{"formula": "RbLi6IrO6 (rubidium lithium iridium oxide)", "sg": "R-3m", "xc": "r2SCAN", "unit-cell volume (hexagonal axes, Z = 3) [Å³]": 418.3}